{"formula": "Ge2Sn3", "sg": "P4/mbm", "xc": "PBE", "volume of the unit cell [Å³]": 247.6, "number of formula units Z": 2}